Simulation summary

In$_3$GaTe$_3$Se (Immm) / r²SCAN / unit-cell volume: 447.1 Å³ / number of formula units Z: 2 / volume per atom: 27.94 Å³